DFT results

| compound | symmetry | functional | result |
|---|---|---|---|
| Lu$_2$InGaO$_6$ | No. 164 | SevenNet-l3i5 (machine-learned potential) | unit-cell volume 137.2 Å³; number of formula units Z 1 |
| TiNb$_3$C$_2$N$_2$ | No. 160 | PBEsol | unit cell volume (hexagonal axes) 252.5 Å³; number of atoms in the cell 24 |
| MgPd$_2$ | No. 139 | r2SCAN | volume of the conventional unit cell (Z = 2) 91.74 Å³ |
| 4H-silicon carbide | - | AM05 | unit cell volume (Z = 4) 83.51 Å³ |
| MgFeRh | No. 129 | r2SCAN | volume of the unit cell (Z = 2) 90.12 Å³ |
| CoPd$_2$Cu$_3$Sn$_6$ | No. 156 | MACE-MPA-0 (machine-learned potential) | unit-cell volume 232.9 Å³; number of atoms in the cell 12 |
| Ca$_5$Au$_4$Mg | No. 123 | PBEsol | unit cell volume 242.2 Å³; number of atoms in the cell 10 |
| S | P3221 | r2SCAN | volume of the unit cell (3 atoms) 81.95 Å³ |